DFT results

With r2SCAN+rVV10, we obtain for the (110) face of tetragonal Sr8Bi5I (I-4) an E_vac − E_VBM (semilocal DFT) of 3.61 eV and a surface electron affinity (semilocal DFT) of 2.47 eV.